{"formula": "rhombohedral InLa3K4O8", "sg": "R-3m", "xc": "r2SCAN meta-GGA", "r2SCAN gap without SOC [eV]": 2.79}
{"formula": "orthorhombic SnInAg2Se4", "sg": "Pmn2_1", "xc": "r²SCAN+rVV10", "silver 4d occupation number per atom": 9.8, "normalized first moment of the occupied Ag 4d projected density of states about E_F [eV]": -3.91, "indium 5s occupation number per atom": 1.1, "normalized first moment of the occupied In 5s projected density of states about E_F [eV]": -6.86, "indium 5p occupation number per atom": 1.6, "tin 5s occupation number per atom": 1.6}
{"formula": "monoclinic CeSeCl", "sg": "P2_1/c", "xc": "r²SCAN+rVV10", "spontaneous magnetization [T]": 0.13}
{"formula": "anhydrite (calcium sulfate)", "sg": "Cmcm", "case": "(001)-oriented surface, O termination above CaSO2", "xc": "r2SCAN meta-GGA", "γ_surf [J/m2]": 0.43}
{"formula": "tetragonal Zn4VTi5", "sg": "P4/mmm", "xc": "r2SCAN meta-GGA", "modulus of elasticity in shear [GPa]": 56.8, "Young's modulus [GPa]": 148, "Poisson's ratio σ": 0.30, "density [g/cm³]": 5.95, "bulk modulus (K) [GPa]": 124, "elastic anisotropy (universal index)": 2.8}
{"formula": "tetragonal MgCu2SiTe4", "sg": "I-42m", "xc": "r²SCAN + SOC", "remark": "The undoped crystal's own electrons and holes change the coefficient by 10 μV/K or more up to 10¹⁸ per cm³ at 900 K, and the second set's often at heavier doping and lower temperature too. Those values hang on the gap, and on giving electrons and holes the same relaxation time. r2SCAN usually makes a gap too narrow. HSE06 gives these bands a gap of 1.37 eV", "undoped Seebeck coefficient at 600 K [μV/K]": -35, "undoped Seebeck coefficient at 900 K [μV/K]": 26}
{"formula": "monoclinic Al2Ag2TeS3", "sg": "C2", "xc": "r2SCAN meta-GGA", "powder SHG coefficient [pm/V]": 9.71, "maximum second-order NLO coefficient d for co-polarized fundamental and SH waves [pm/V]": 17.3, "Miller's delta [pm/V]": 0.083}
{"formula": "monoclinic Pd2O2F3", "sg": "C2/c", "xc": "r2SCAN meta-GGA", "plasma frequency ω_p [eV]": 1.47, "root-mean-square Fermi velocity [×10⁵ m/s]": 2.24, "figure of merit ρ_0λ [×10⁻¹⁶ Ω m²]": 54.9, "minimum unscreened plasma frequency [eV]": 0.25, "highest plasma frequency ω_p in any direction [eV]": 1.83, "product of bulk resistivity and mean free path (ρ_0λ) along the optimal axis [×10⁻¹⁶ Ω m²]": 35.2}
{"formula": "tetragonal GaAl2Zr", "sg": "P4/mmm", "xc": "optB86b-vdW", "mean density of states in a window of roughly ±0.2 eV centred on E_F [states/eV per atom]": 0.458, "⟨v_F⟩ [10⁵ m/s]": 7.198}
{"formula": "cubic SnFeNb", "sg": "F-43m", "xc": "r2SCAN meta-GGA", "unscreened intraband plasma energy [eV]": 3.38, "lowest-energy plasmon [eV]": 15.98, "total solar absorptance of an opaque surface [%]": 53, "visible light transmittance of a 10 nm film [%]": 22, "average imaginary part of the interband relative permittivity (800–2500 nm)": 9.4}
{"formula": "orthorhombic BiLi2Rb4Sb", "sg": "Amm2", "case": "+3% uniaxial strain parallel to [001]", "xc": "HSE12", "remark": "without LO-TO splitting", "highest Γ-point phonon frequency [1/cm]": 417}
{"formula": "langasite-type Fe3Sr3SbSi2O14", "case": "Mössbauer signal from 121Sb nuclei", "xc": "r2SCAN meta-GGA", "Sb isomer shift relative to InSb [mm/s]": 8.10, "nuclear quadrupole coupling constant of antimony [mm/s]": 1.26, "EFG tensor eigenvalue V_zz for Sb [×10²¹ V/m²]": -2.88, "Sb-site field-gradient asymmetry parameter": 0.07}
{"formula": "TaZnGaAl", "sg": "I-4m2", "xc": "r2SCAN meta-GGA", "imaginary part of the interband dielectric function at 0.5 eV": 16, "imaginary part of the interband dielectric function at 0.75 eV": 12, "imaginary part of the interband dielectric function at 1 eV": 15, "imaginary part of the interband dielectric function at 1.25 eV": 18, "imaginary part of the interband dielectric function at 1.5 eV": 13, "imaginary part of the interband dielectric function at 2 eV": 14}
{"formula": "monoclinic Cr2NiAg2Se6", "sg": "C2/m", "xc": "r2SCAN meta-GGA", "stiffness coefficient c46 [GPa]": 1.3}
{"formula": "tetragonal Ti2Tb2O5S2", "sg": "I4/mmm", "case": "at 300 kelvin", "xc": "r2SCAN meta-GGA", "median heat-carrier MFP [nm]": 34, "median group velocity of heat-carrying phonons [km s⁻¹]": 3.1, "median relaxation time of heat-carrying phonons [ps]": 11}
{"formula": "hexagonal Zr6SiSb2", "sg": "P-62m", "xc": "r2SCAN meta-GGA", "cell volume per atom [Å3/atom]": 21.7}
{"formula": "ZnGe0.75Ti0.25O3", "sg": "R-3", "case": "statistically disordered mixed crystal", "xc": "HSE06 hybrid DFT", "theoretical electronic band gap E_g with SOC included [eV]": 4.74, "theoretical smallest valence-to-conduction band separation at the same k-point [eV]": 4.98, "theoretical E_g bowing factor [eV]": -0.47}
{"formula": "wurtzite-stannite Cu2ZnGeS4", "sg": "Pmn21", "case": "Zn vacancy, in the growth that favours it most", "xc": "r²SCAN with HSE06 band edges", "remark": "further charges may be stable", "formation energy at the VBM for charge state -2 [eV]": 2.51}
{"formula": "monoclinic RhSrBaO3", "sg": "C2/m", "xc": "r2SCAN meta-GGA", "√⟨u_a²⟩ of Rh at 298 K [Å]": 0.065, "b-axis RMS displacement of Rh at 298 K [Å]": 0.059, "rms thermal displacement of Rh atoms parallel to c at 298 K [Å]": 0.074, "√⟨u_a²⟩ of O at 298 K [Å]": 0.083, "b-axis RMS displacement of O at 298 K [Å]": 0.081, "rms thermal displacement of O atoms parallel to c at 298 K [Å]": 0.104}
{"formula": "tetragonal B2AsP", "sg": "I-42d", "case": "holes", "xc": "HSE06 + SOC", "max. power factor/τ (T = 300 K) [×10¹⁰ W/(m K² s)]": 11, "max. power factor/τ (T = 600 K) [×10¹⁰ W/(m K² s)]": 36, "max. power factor/τ (T = 900 K) [×10¹⁰ W/(m K² s)]": 67}
{"formula": "monoclinic Sn2Cd2PSb3", "sg": "C2", "case": "neutral vacancy on the tin sublattice (V_Sn), 32-atom supercell", "xc": "r²SCAN0", "theoretical max. energy gap near E_F [eV]": 1.221, "theoretical energy of the lowest unoccupied state relative to the highest occupied state [eV]": 1.221}
{"formula": "triclinic In3TeSeS2", "sg": "P1", "xc": "PET-MAD-S 1.6 (machine-learned potential)", "cell volume per atom [Å3/atom]": 25.4}
{"formula": "rhombohedral TiP2S6", "sg": "R3", "xc": "r²SCAN+rVV10", "stiffness coefficient c15 [GPa]": 2.4}
{"formula": "monoclinic Nd(OH)2Cl (neodymium hydroxychloride)", "sg": "P2_1/m", "case": "electron carriers", "xc": "r²SCAN + SOC", "max. power factor/τ (T = 300 K) [×10¹⁰ W/(m K² s)]": 4.1, "max. power factor/τ (T = 600 K) [×10¹⁰ W/(m K² s)]": 12, "max. power factor/τ (T = 900 K) [×10¹⁰ W/(m K² s)]": 23}